Calculated properties

formula & space group & system & functional & remark & result & lab value \\
\hline
Mo4Fe2Si5 & Ibam & - & DFT-r2SCAN & - & total magnetic moment per atom 0.00 Bohr magnetons per atom & - \\
ThNF & R-3m & F vacancy & DD-RSH-CAM & - & ε(+/0) − Ev 2.50 eV; Ec − ε(+/0) 1.43 eV; ε(0/-) − Ev 3.32 eV; Ec − ε(0/-) 0.61 eV & - \\
SrTeSe2 & Pm & - & r2SCAN+SOC & The undoped crystal's own electrons and holes change the coefficient by 10 μV/K or more up to 10¹⁸ per cm³ at 600 K and up to 10¹⁹ at 900 K, and the second set's often at heavier doping and lower temperature too. Those values, of which some even have their sign reversed, hang on the gap, and on giving electrons and holes the same relaxation time. r2SCAN usually makes a gap too narrow. HSE06 gives these bands a gap of 0.78 eV & conductivity-to-relaxation-time ratio (undoped, most conductive direction, 300 K) 0.00015 ×10¹⁸ per Ω m s; conductivity-to-relaxation-time ratio (undoped, most conductive direction, 600 K) 0.052 ×10¹⁸ per Ω m s; conductivity-to-relaxation-time ratio (undoped, most conductive direction, 900 K) 0.51 ×10¹⁸ per Ω m s; undoped σ/τ along the second-best conducting axis at 300 K 0.00013 ×10¹⁸ per Ω m s; undoped σ/τ along the second-best conducting axis at 600 K 0.039 ×10¹⁸ per Ω m s; undoped σ/τ along the second-best conducting axis at 900 K 0.36 ×10¹⁸ per Ω m s & - \\
wurtzite MgSe & P63mc & +1.5% uniaxial strain along [11-20] & DFT-r2SCAN & - & average lateral strain -0.526 % & - \\
Ca3Al2(SeO3)6 & R-3c & T/K = 300 & DFT-r2SCAN & - & lattice contribution to the thermal conductivity parallel to a 3.3 W/(m·K); κ_lat (b axis) 3.3 W/(m·K); lattice thermal conductivity along the c axis 2.6 W/(m·K) & - \\
Cd4CuO5 & R3m & at a pressure of 8 GPa & DFT-r2SCAN & - & mean atomic volume 14.4 Å3/atom & - \\
MnPdTe4 & C2/m & - & DFT-r2SCAN & - & compression modulus 37 GPa & - \\
Zn3As2 (trizinc diarsenide) & P42/nmc & - & DFT-HSE06 & - & formation enthalpy -0.24 eV atom⁻¹ & formation enthalpy -0.282 eV/atom \\
MgAlO(PO4) & P21/c & - & DFT-r2SCAN & - & rms vibrational amplitude of P in the a direction at 298 K 0.064 Å; b-axis RMS displacement of P at 298 K 0.064 Å; rms vibrational amplitude of phosphorus in the c direction at 298 K 0.072 Å; rms vibrational amplitude of O in the a direction at 298 K 0.091 Å; b-axis RMS displacement of O at 298 K 0.088 Å; rms vibrational amplitude of oxygen in the c direction at 298 K 0.095 Å & - \\
LaCo2Al9 & P6/mmm & - & DFT-r2SCAN & - & imaginary part of the interband dielectric function at 3 eV 20; imaginary part of the interband dielectric function at 5 eV 8.1 & - \\
Bi2CuScSe5 & Cmc21 & - & r2SCAN+rVV10 shifted to the HSE06 gap & - & calculated absorption onset relative to the band gap 0.37 eV; direct absorption edge (α = 10 μm⁻¹) 2.16 eV; absorption coefficient at 589 nm from direct transitions 9.2 per μm; theoretical maximum power conversion efficiency of a 0.5 μm thick solar cell from direct absorption 21.9 % & - \\
Sr6Mg7H26 & C2/m & electron transport & r2SCAN+SOC & - & Seebeck coefficient at 300 K and a carrier concentration of 1e+18 cm⁻³ -566 μV K⁻¹; Seebeck coefficient at 300 K and a carrier concentration of 1e+19 cm⁻³ -369 μV K⁻¹; Seebeck coefficient at 300 K and a carrier concentration of 1e+20 cm⁻³ -177 μV K⁻¹; Seebeck coefficient at 300 K and a carrier concentration of 1e+21 cm⁻³ -23 μV K⁻¹ & - \\
I-42d CuGaSe2(110) on F-43m SiC(110) & - & - & r2SCAN+rVV10 with HSE06 band edges & - & barrier height for holes going from CuGaSe2 to SiC 0.700 eV; barrier height for electrons going from SiC to CuGaSe2 -0.160 eV & - \\
LiBaBi & P63/mmc & T/K = 300 & r2SCAN+rVV10 & - & lattice thermal conductivity κL 3.2 W/(m·K); κL (isotopically pure) 3.2 W/(m·K); lattice thermal conductivity κL for 100 nm grains 2.3 W/(m·K); phononic thermal diffusivity 2.7 mm²/s; isochoric heat capacity Cv 1.19 MJ/(m³ K); heat-capacity-weighted anharmonic phonon linewidth as a percentage of frequency 0.90 & - \\
AgIn5 & P4/mmm & (110) surface, 9.2 Å film & rMS-RPBEl & doubtful: it includes the strain energy of another functional's geometry & surface formation energy 0.39 J/m² & - \\
RbAl(NH2)4 & P4/n & - & r2SCAN+rVV10 & - & energy above the ground-state hull 0.0 meV atom⁻¹; E_coh per atom 3.63 eV atom⁻¹; density 2.26 g/cm^3 & - \\
Nb(AsF6)F4 & P-1 & - & r2SCAN and r2SCAN+rVV10 & - & static k value 5.1 & - \\
Rb2NbOF5 & I4mm & - & DFT-r2SCAN & - & Nb quadrupolar coupling constant CQ (absolute value) 84.6 MHz; highest NQR transition frequency for Nb 14.1 MHz; principal EFG component Vzz at the O site -5.51 ×10²¹ V/m²; O quadrupolar asymmetry parameter ηQ 0.00; O quadrupolar coupling constant CQ (absolute value) 3.41 MHz; highest NQR transition frequency for O 1.02 MHz & - \\
RbNp2Cl8 & P-1 & - & DFT-HSE06 & - & calculated band-gap energy 0.47 eV & - \\
ZrPtO4 & I41md & - & DFT-PBEsol & doubtful & one-third of the trace of the high-frequency dielectric tensor 7.678; mean long-wavelength refractive index 2.771 & - \\
Fe5Ir4 & I4/mmm & - & DFT-r2SCAN & - & TDDFT reflectance at 58.4 nm 19.0 %; TDDFT reflectance at 30.4 nm 1.67 %; attenuation length at a wavelength of 58.4 nm from time-dependent DFT 5.7 nm; attenuation length at a wavelength of 30.4 nm from time-dependent DFT 14.1 nm & - \\
rhombohedral gallium(III) fluoride & - & - & DFT-r2SCAN & - & electron effective mass in the ab plane 0.54 mₑ; electron effective mass along [001] 0.47 mₑ & - \\
CsK3Zn2Sn2 & Pm & recoil-free γ-ray resonance absorption by tin-119 & DFT-r2SCAN & - & site-averaged isomer shift δIS (CaSnO3 or SnO2 reference) 1.99 mm/s & - \\
Ti12O23 & C2/m & - & DFT-r2SCAN & - & density 3.95 g/cm^3; E_hull (compound itself excluded from the hull) 9 meV atom⁻¹; E_coh per atom 6.77 eV atom⁻¹; density of states at the Fermi energy 0.15 per eV per atom & - \\